First-principles data

orthorhombic Ni8GeSi2 [Immm, orthorhombic] / DFT (r2SCAN) / ΔE_hull 32 meV per atom / crystal binding energy relative to isolated atoms 4.95 eV/atom / density of states at the Fermi energy 0.42 per eV per atom / bare electronic specific heat coefficient γ 11.0 mJ/(mol K²) / mass density 8.18 g cm⁻³